{"formula": "Cs2AgCl", "sg": "P4/mmm", "xc": "PBEsol", "volume of the conventional unit cell (Z = 1) [Å³]": 147.2}
{"formula": "DyBO3", "sg": "P212121", "xc": "r²SCAN", "volume of the conventional unit cell [Å³]": 233.2, "number of formula units Z": 4}
{"formula": "InGa2AlSb4", "sg": "Pmm2", "xc": "PBEsol", "volume of the conventional unit cell [Å³]": 241.1, "number of atoms in the cell": 8, "volume per atom [Å³]": 30.14}
{"formula": "antiperovskite Sc3BIn", "sg": "Pm-3m", "xc": "MACE-MPA-0 (machine-learned potential)", "volume of the conventional unit cell (Z = 1) [Å³]": 100.6}
{"formula": "RbWO3", "sg": "Pm-3m", "xc": "PET-OMAD-S (machine-learned potential)", "volume of the conventional unit cell [Å³]": 62.10, "number of atoms in the cell": 5}
{"formula": "Zr3Mn2Au", "sg": "P4/mmm", "xc": "SevenNet-l3i5 (machine-learned potential)", "volume of the conventional unit cell (Z = 1) [Å³]": 107.0}
{"formula": "CsRbBa2Zr2Nb2O12", "sg": "P-4m2", "xc": "r²SCAN", "volume of the conventional unit cell [Å³]": 285.0, "number of formula units Z": 1}
{"formula": "La5FeZn2", "sg": "Pbam", "xc": "r²SCAN", "volume of the conventional unit cell [Å³]": 457.0, "number of atoms in the cell": 16, "volume per atom [Å³]": 28.56}